formula  space group  functional  result
carbon dioxide  P42/mnm, tetragonal  r2SCAN meta-GGA  volume of the unit cell 54.51 Å³; number of atoms in the cell 6
Pb3Fe2Te2O12  Cc, monoclinic  HSE06 hybrid DFT  volume of the unit cell (Z = 4) 1035 Å³; volume per atom 13.62 Å³
AgMg3Cr8F48  P-1, triclinic  r²SCAN+U+rVV10  volume of the unit cell 719.4 Å³; number of atoms in the cell 60
Al35P36H3  P3m1, trigonal  r2SCAN meta-GGA  volume of the unit cell 1487 Å³; number of formula units Z 1
tetragonal gamma-lithium metaaluminate  -  AM05  volume of the unit cell 169.3 Å³; number of atoms in the cell 16
galena (lead sulphide)  -  PET-OMAD-S (machine-learned potential)  volume of the unit cell 205.9 Å³; number of atoms in the cell 8
AlCd2InO5  P63/mmc, hexagonal  DFT (PBEsol)  volume of the unit cell (18 atoms) 245.6 Å³
SnGeO4  I-4m2, tetragonal  PET-OMAD-S (machine-learned potential)  volume of the unit cell 145.7 Å³; number of atoms in the cell 12; volume per atom 12.14 Å³
BaLaAu2As2  P-3m1  DFT-LDA  volume of the unit cell (6 atoms) 145.9 Å³
BaYCu2Ga2  P-3m1, trigonal  r2SCAN meta-GGA  volume of the unit cell 137.0 Å³; number of formula units Z 1
SrTiN2  I-42d  PET-OMat-S (machine-learned potential)  volume of the unit cell 256.6 Å³; number of formula units Z 4; volume per atom 16.04 Å³
PtNiSi  P63/mmc, hexagonal  DFT (PBEsol)  volume of the unit cell 74.63 Å³; number of atoms in the cell 6; volume per atom 12.44 Å³
MgZr3Zn2NiAl2  Amm2  PET-OMat-S (machine-learned potential)  volume of the unit cell (18 atoms) 315.7 Å³
LaSi2NbO8  I-4, tetragonal  PET-OMat-S+D3(BJ) (machine-learned potential)  volume of the unit cell 258.9 Å³; number of formula units Z 2
SnSi3  Imm2, orthorhombic  DFT (PBEsol)  volume of the unit cell 370.5 Å³; number of formula units Z 4
Ba4SbAs3O14  C2/m  DFT (PBEsol)  volume of the unit cell 591.1 Å³; number of formula units Z 2; volume per atom 13.43 Å³